Calculations on orthorhombic scandium gold carbide (Sc₃AuC) [#74] with DFT (r2SCAN) yield a formation energy of -0.76 eV per atom. With DFT (LDA), we obtain for monoclinic potassium tantalum niobium oxide (K₂TaNbO₆) [#8] (remark: doubtful) a formation energy of -2.99 eV per atom. With DFT-PBEsol, we obtain for cubic lead manganese rhenium oxide (Pb₂MnReO₆) [#225] (remark: doubtful) a formation energy of -1.40 eV per atom. Calculations on orthorhombic perovskite CaVO₃ with hybrid DFT (HSE06) yield a formation energy of -2.90 eV per atom. Calculations on orthorhombic lanthanum aluminum silicide (La₂AlSi₂) [#55] with DFT (r2SCAN) yield a formation energy of -0.67 eV per atom. Calculations on YSc3O6 [R3] with DFT (r2SCAN) yield a formation energy of -3.81 eV per atom. With DFT (LDA), we obtain for Sc4BS3 [R-3m] a formation energy of -1.64 eV per atom. With DFT-PBEsol, we obtain for Ti2ZnSn [I-4m2] a formation energy of -0.28 eV per atom. With r²SCAN+rVV10, we obtain for trigonal NaGeSbTe₃ [#156] a formation energy of -0.36 eV per atom. Calculations on tetragonal LaGaAl₃ intermetallic [#107] with r²SCAN+SOC yield a formation energy of -0.47 eV per atom. With DFT (r2SCAN), we obtain for Fe3Co4Ga [Im-3m] a formation energy of -0.22 eV per atom. Calculations on orthorhombic Rb₄ICl₇ [#38] with DFT (LDA) yield a formation energy of -1.51 eV per atom.